Simulation summary

compound & space group & system & theory & remark & result & measured \\
\hline
V3B2 & P4/mbm & interstitial Mg & DFT (r2SCAN) & with one B atom pushed out of its site, with the framework broken & binding energy of one added Mg atom -8.58 eV & - \\
Mg$_{2}$RhSn$_{2}$ & C2/m & - & DFT (r2SCAN) & - & width of hyperbolic range 0.00 eV; mean interband ε2 from 800 to 2500 nm 34 & - \\
BeSiAsP & I2$_{1}$2$_{1}$2$_{1}$ & - & hybrid DFT (HSE06) & - & theoretical least direct gap 1.70 eV; theoretical band gap with spin-orbit coupling 1.42 eV; density 3.36 g/cm³; energy above competing phases 9 meV/atom & - \\
YCu4 & I4/mmm & - & DFT (r2SCAN) & - & unscreened plasma energy of free electrons 5.98 eV; least unscreened plasma energy over polarisations 5.10 eV; lowest plasmon 11.64 eV; plasmonic quality −ε1/ε2 at 633 nm 1.1; sunlight absorbed by an opaque piece 32 %; daylight through a 10 nm film 46 % & - \\
Ba3Bi2MgO9 & P-3m1 & - & r2SCAN + spin-orbit coupling & The undoped crystal's own electrons and holes change the coefficient by 10 μV/K or more up to 10²¹ per cm³ at 300 K, up to 10²¹ at 600 K and up to 10²¹ at 900 K, and the second set's often at heavier doping and lower temperature too. Those values, of which some even have their sign reversed, hang on the overlap, and on giving electrons and holes the same relaxation time. r2SCAN can close a real gap. HSE06 gives these bands a gap of 0.74 eV & undoped conductivity over relaxation time (a, 300 K) 2.8 ×10¹⁸ per Ω m s; undoped conductivity over relaxation time (a, 600 K) 5.9 ×10¹⁸ per Ω m s; undoped conductivity over relaxation time (a, 900 K) 9.7 ×10¹⁸ per Ω m s; undoped conductivity over relaxation time (c, 300 K) 3.0 ×10¹⁸ per Ω m s; undoped conductivity over relaxation time (c, 600 K) 5.9 ×10¹⁸ per Ω m s; undoped conductivity over relaxation time (c, 900 K) 9.1 ×10¹⁸ per Ω m s & - \\
BaY2ZnO5 & Pnma & - & DFT (r2SCAN) & - & hydrostatic bulk modulus 137 GPa & - \\
SrIn$_{2}$As$_{2}$ & P6$_{3}$/mmc & start: HSE06 & G0W0 from HSE06 & - & least direct gap by G0W0 from HSE06 0.43 eV; excess of the least direct gap over the band gap by G0W0 from HSE06 0.00 eV & - \\
SrPt4Sb6 & C2/c & - & DFT (r2SCAN) & - & nearest neighbours (Pt–Sb) 2.61 Å; nearest neighbours (Sr–Pt) 3.17 Å & - \\
orthorhombic YF3 & Pnma & - & DFT (r2SCAN) & - & shear modulus 56 GPa; Young's modulus 145 GPa & - \\
GeS$_{2}$ (germanium disulfide) & Fdd2 & [001], [010] shear strain component = +3% & mBJ & - & theoretical band gap 3.48 eV & unstrained GeS2 (amorphous, glass): optical gap 3.2 eV (approximate) \\
Ti$_{3}$NiIr$_{2}$Zn$_{2}$Al & Amm2 & - & DFT (r2SCAN) & - & states at the Fermi level 0.65 per eV per atom & - \\
P-3m1 CaMg2Bi2(01-11) on P-4m2 InGaSb2(001) [zincblende (100)], fit 2 & - & - & r2SCAN+rVV10 with HSE06 band edges & - & valence offset (film less substrate) 0.254 eV; conduction offset (film less substrate) 0.712 eV & - \\
FeAsO$_{4}$ (ferric arsenate) & P6$_{4}$22 & - & r2SCAN+U & - & nearest neighbours (As–O) 1.67 Å; nearest neighbours (Fe–O) 1.86 Å & - \\
Pnnm FeAs2(010) on Pbam Bi2Al4O9(010) & - & - & r2SCAN+rVV10 with HSE06 band edges & - & valence offset (film less substrate) 1.45 eV; conduction offset (film less substrate) -1.08 eV & - \\
Pb$_{2}$P$_{2}$S$_{6}$ (lead hexathiohypodiphosphate) & P2$_{1}$/c & - & DFT (r2SCAN) & - & bulk over shear modulus 2.15; longitudinal sound speed 3.42 km/s; transverse sound speed 1.83 km/s; mean sound speed 2.05 km/s; Debye temperature 212 K; minimum lattice thermal conductivity 0.48 W/(m K) & - \\
chalcopyrite Ga$_{0.5}$Al$_{0.5}$As & - & point defect Vac$_{\mathrm{Al}}$, in the growth environment that most promotes this defect & r2SCAN with HSE06 band edges & further charges may be stable & formation energy with Fermi level in mid gap 2.35 eV & - \\
Ca$_{2}$CuZn$_{4}$Ga$_{3}$ & P$\bar{4}$m2 & - & DFT (r2SCAN) & - & bulk modulus 68 GPa & - \\
Ba3ZnNb2O9 & P-3m1 & holes & r2SCAN + spin-orbit coupling & - & Seebeck coefficient at 600 K (doping 1e+18 per cm³) 840 μV/K; Seebeck coefficient at 600 K (doping 1e+19 per cm³) 641 μV/K; Seebeck coefficient at 600 K (doping 1e+20 per cm³) 444 μV/K; Seebeck coefficient at 600 K (doping 1e+21 per cm³) 251 μV/K & - \\
vertical InOBr/Mo$_{x}$W$_{1-x}$Se$_{2}$ (x = 0.5) heterostructure of monolayers & - & - & r2SCAN+rVV10 with HSE06 band edges & this method failed a lab check: barrier for holes & hole barrier from the lower sheet into the upper 2.49 eV & - \\
ZnGa$_{2}$Al$_{9}$ & P4/mmm & - & DFT (r2SCAN) & - & interband ε2 (0.5 eV) 210; interband ε2 (0.75 eV) 90; interband ε2 (1 eV) 33; interband ε2 (1.25 eV) 18; interband ε2 (1.5 eV) 22; interband ε2 (2 eV) 31 & - \\
GeAsS & Pnna & point defect Vac$_{\mathrm{S}}$ & hybrid DFT (HSE06) & further charges may be stable & transition level above valence band (+2/0) 0.21 eV; transition level below conduction band (+2/0) 2.38 eV; transition level above valence band (0/-1) 1.94 eV; transition level below conduction band (0/-1) 0.65 eV; transition level above valence band (-1/-2) 2.38 eV; transition level below conduction band (-1/-2) 0.21 eV & - \\
Hf$_{3}$Pd$_{4}$Bi$_{2}$Sb$_{2}$ & I$\bar{4}$2m & 600 K & DFT (r2SCAN) & - & frequency below which heat is carried in 100 nm grains (50%) 42 cm-1; frequency below which heat is carried in 100 nm grains (90%) 105 cm-1 & - \\
TiNi$_{4}$Pt & P6/mmm & - & DFT (r2SCAN) & - & unscreened plasma energy of free electrons 2.59 eV; least unscreened plasma energy over polarisations 2.26 eV; lowest plasmon 12.78 eV; sunlight absorbed by an opaque piece 35 %; daylight through a 10 nm film 11 %; width of hyperbolic range 0.00 eV & - \\
BaIn$_{2}$Se$_{4}$ & Fddd & point defect Vac$_{\mathrm{In}}$, site multiplicity 32, Wyckoff letter h, frac. coords 0.09 0.3 0.25 & r2SCAN+rVV10 with HSE06 band edges & - & unpaired electrons (charge +2) 1; unpaired electrons (charge +1) 0.00; unpaired electrons (charge -1) 0.00; unpaired electrons (charge -2) 1; unpaired electrons (charge -3) 0.00 & - \\
hexagonal zirconium monophosphide & - & - & DFT (r2SCAN) & - & width of hyperbolic range 0.00 eV; mean interband ε2 from 800 to 2500 nm 34 & - \\
SrPdPb$_{3}$ & I4mm & lattice fixed to that of SrPdSn$_{3}$ & hybrid DFT (HSE06) & doubtful & density of states within about 0.2 eV of the Fermi level 0.249 states/eV per atom & - \\
β-lutetium pyrosilicate & - & - & PBEsol, at the ground state's structure & - & estimated depth of Ce³⁺'s 5d level below the conduction band 0.40 eV & - \\
CuMnTeS & R3m & - & DFT (r2SCAN) & - & states at the Fermi level 0.49 per eV per atom & - \\
CoNi9Rh2 & P4/mmm & - & DFT (r2SCAN) & - & shear modulus 102 GPa; Young's modulus 266 GPa; Poisson ratio 0.30; density 9.76 g/cm³; hydrostatic bulk modulus 221 GPa; universal anisotropy index 0.74 & - \\
SbTeSe$_{3}$ & P2$_{1}$/m & Mössbauer hyperfine parameters of 121Sb & r2SCAN+rVV10 & - & isomer shift against InSb (Sb) -5.67 mm/s; quadrupole coupling (Sb) 9.87 mm/s; field gradient Vzz (Sb) -22.5 ×10²¹ V/m²; field gradient's asymmetry (Sb) 0.07 & - \\
Cd2SnGeP4 & I-4 & at 300 K & DFT (r2SCAN) & - & frequency below which heat is carried in 100 nm grains (50%) 53 cm-1; frequency below which heat is carried in 100 nm grains (90%) 116 cm-1 & - \\
Y$_{5}$NS$_{5}$ & C2/m & - & DFT (r2SCAN) & - & width of hyperbolic range 0.00 eV; mean interband ε2 from 800 to 2500 nm 3.5 & - \\